Na3O(N3) (space group R-3m, No. 166) / the Bethe-Salpeter equation (on r²SCAN's bands) / binding energy of the lowest singlet exciton by the Bethe-Salpeter equation 1.315 eV / height of the first bright exciton above the lowest singlet 142 meV / total oscillator strength of the first bright exciton 0.74 per nm³ / best-polarised oscillator strength of the first bright exciton 2.2 per nm³ / height of the lowest singlet exciton above the lowest triplet 1095.3 meV